Task: estimate the PBEsol result for Co$_3$Si$_4$V (space group R3).
Answer: unit cell volume (hexagonal axes) 270.4 Å³ and number of atoms in the cell 24

Task: estimate the r2SCAN result for PdTe$_{10}$Ti$_5$ (space group Cm).
Answer: unit cell volume (32 atoms) 875.5 Å³ and volume per atom 27.36 Å³

Q: What does r2SCAN give for calcite-type manganese(II) carbonate?
A: The unit cell volume (hexagonal axes) is 306.3 Å³ and the number of formula units Z is 6.

Q: What does PET-MAD-S 1.6 (machine-learned potential) give for Nb$_5$Pt (space group C2/m)?
A: The unit cell volume (Z = 2) is 211.3 Å³ and the volume per atom is 17.61 Å³.

Q: What does r2SCAN give for Cs2AgVS4 (space group Fddd)?
A: The unit cell volume (64 atoms) is 2024 Å³ and the volume per atom is 31.62 Å³.

Q: What does LDA give for Br$_4$LiNi (space group I$\bar{4}$)?
A: The unit cell volume (12 atoms) is 301.9 Å³ and the volume per atom is 25.16 Å³.

Task: estimate the r2SCAN result for AgCd$_2$GaS$_4$ (space group I$\bar{4}$2m).
Answer: unit cell volume 374.9 Å³ and number of atoms in the cell 16

Q: What does r2SCAN give for Na$_2$P$_2$Th (space group P$\bar{3}$m1)?
A: The unit cell volume (5 atoms) is 122.8 Å³ and the volume per atom is 24.57 Å³.

Task: estimate the r2SCAN result for CPtSc$_3$ (space group Imma).
Answer: unit cell volume (20 atoms) 348.2 Å³

Q: What does r2SCAN+D4 give for B$_3$Ba$_6$S$_{12}$Sb (space group P2$_1$/c)?
A: The unit cell volume is 2258 Å³ and the number of formula units Z is 4.

Q: What does PBEsol give for HfO$_4$Zr (space group P4/mmm)?
A: The unit cell volume (6 atoms) is 64.14 Å³.

Q: What does PBEsol give for TaNbMoMn (space group Imm2)?
A: The unit cell volume is 121.2 Å³ and the number of atoms in the cell is 8.

Q: What does HSE06+D3 give for AsBrCdO$_2$ (space group P1)?
A: The unit cell volume (Z = 2) is 188.3 Å³.

Q: What does PBE+U give for Mn$_{10}$O$_{17}$Sr$_3$ (space group R$\bar{3}$m)?
A: The unit cell volume (hexagonal axes) is 1161 Å³ and the number of atoms in the cell is 90.

Task: estimate the PBEsol result for NbW (space group Cmmm).
Answer: unit cell volume (Z = 2) 65.60 Å³

Q: What does r2SCAN give for GaLiS$_2$ (space group Pna2$_1$)?
A: The unit cell volume (16 atoms) is 321.0 Å³.

Q: What does r2SCAN+rVV10 give for molybdomenite (O$_3$PbSe)?
A: The unit cell volume is 155.4 Å³, the number of atoms in the cell is 10 and the volume per atom is 15.54 Å³.

Task: estimate the PBEsol result for Sr2PoS (space group P4/mmm).
Answer: unit cell volume 131.9 Å³ and number of atoms in the cell 4

Q: What does MACE-MPA-0 (machine-learned potential) give for Fe$_4$Ni (space group Fmmm)?
A: The unit cell volume (20 atoms) is 236.4 Å³.

Q: What does PBE give for ClSSm (space group Pmmn)?
A: The unit cell volume (Z = 2) is 192.0 Å³.

Q: What does r2SCAN give for La$_2$Rh$_2$Sn (space group P4/mbm)?
A: The unit cell volume (Z = 2) is 232.8 Å³ and the volume per atom is 23.28 Å³.

Task: estimate the HSE06 result for Ca3In2O6 (space group I4/mmm).
Answer: unit cell volume (22 atoms) 318.7 Å³

Q: What does r2SCAN give for KLuO$_2$ (space group P6$_3$/mmc)?
A: The unit cell volume (8 atoms) is 122.4 Å³.

Task: estimate the PBE result for Ge$_2$N$_8$SiSn$_3$ (space group Pm).
Answer: unit cell volume 202.5 Å³, number of atoms in the cell 14 and volume per atom 14.47 Å³